Computed values

| Formula | Symmetry | System | Theory | Surface formation energy [J/m^2] |
|---|---|---|---|---|
| Ba9In4(110) slab | I4/m, #87 | terminated by a half layer of Ba over Ba and In | r2SCAN | 0.48 |